tetragonal VSbO4 (vanadium antimonate) (I4_1md), at 300 K by r²SCAN -> phonon thermal conductivity along the a axis 29 W/(m K), lattice contribution to the b-axis thermal conductivity 29 W/(m K), c-axis lattice thermal conductivity 35 W/(m K)
monoclinic P2 S6 Sr1 (C2/c) by r2SCAN+rVV10 shifted to the HSE06 gap -> direct-transition absorption onset at α = 1 × 10⁴ cm⁻¹ 3.24 eV, theoretical onset–gap separation (E_onset − E_gap) 0.22 eV, direct-transition absorption onset at α = 10 × 10⁴ cm⁻¹ 3.77 eV, coefficient of direct absorption for 589 nm light 0.00 per μm, ideal PCE at 0.5 μm absorber thickness (direct transitions only) 2.6 %